TaAlRu3 in Cmcm
functional: PET-MAD-S 1.6 (machine-learned potential)
cell volume (20 atoms): 288.2 Å³
volume per atom: 14.41 Å³

Sr2NbIrO6 in Fm-3m
functional: DFT (r2SCAN)
cell volume (40 atoms): 510.9 Å³
volume per atom: 12.77 Å³

InGaN2 in Pmmn
functional: DFT (PBEsol)
cell volume: 103.2 Å³
number of formula units Z: 2

Mn4Al4SiGe3 in I4mm
functional: DFT (PBEsol)
cell volume: 340.4 Å³
number of formula units Z: 2
volume per atom: 14.18 Å³

cubic perovskite sodium antimonate
functional: SevenNet-l3i5 (machine-learned potential)
cell volume: 62.09 Å³
number of atoms in the cell: 5

LiSn2I5 in C2
functional: SevenNet-0 (machine-learned potential)
cell volume: 663.1 Å³
number of atoms in the cell: 16

SrBi2O6 in P63/mcm
functional: PET-OMat-S (machine-learned potential)
cell volume (Z = 2): 305.5 Å³

LiAlSi2As4 in Pc
functional: DFT (r2SCAN)
cell volume (16 atoms): 348.0 Å³
volume per atom: 21.75 Å³

KAu2BN2 in I4/mmm
functional: DFT (PBEsol)
cell volume (Z = 2): 179.8 Å³
volume per atom: 14.98 Å³

CrCo2Zn in P4/mmm
functional: DFT (r2SCAN)
cell volume: 46.96 Å³
number of atoms in the cell: 4

CaNiH3 in Pm-3m
functional: DFT (PBEsol)
cell volume (5 atoms): 42.11 Å³

CoNi2Si4 in R-3m
functional: MACE-MPA-0 (machine-learned potential)
cell volume (hexagonal axes, Z = 3): 273.6 Å³
volume per atom: 13.03 Å³

Li2MgAg in F-43m
functional: DFT (r2SCAN)
cell volume (Z = 4): 280.8 Å³
volume per atom: 17.55 Å³

rock-salt scandium nitride
functional: DFT (PBE)
cell volume: 92.23 Å³
number of atoms in the cell: 8

Na3Li(NO3)4 in R32
functional: DFT (r2SCAN)
cell volume (hexagonal axes): 731.4 Å³
number of formula units Z: 3

Pb4TiO6 in Cc
functional: DFT (r2SCAN)
cell volume (Z = 4): 836.9 Å³

MnCr2Co6Ge3 in C2/m
functional: DFT (PBEsol)
cell volume: 275.0 Å³
number of atoms in the cell: 24

hexagonal diamond silicon
functional: PET-OMAD-S (machine-learned potential)
cell volume (4 atoms): 80.12 Å³

CsCeO2 in P4/mmm
functional: DFT-LDA
cell volume (4 atoms): 84.85 Å³

Sc3ZnAl2 in P4/mmm
functional: AM05
cell volume: 111.5 Å³
number of formula units Z: 1

Ra3Ge4P6 in P21/m
functional: DFT (r2SCAN)
cell volume: 696.0 Å³
number of atoms in the cell: 26
volume per atom: 26.77 Å³

Rb3KNa2P2 in P3m1
functional: r2SCAN+rVV10
cell volume (8 atoms): 258.2 Å³

KPt2As2 in C2/m
functional: r2SCAN+rVV10
cell volume: 226.1 Å³
number of formula units Z: 2

Mn2MoF7 in Cc
functional: r2SCAN+U
cell volume (Z = 4): 540.8 Å³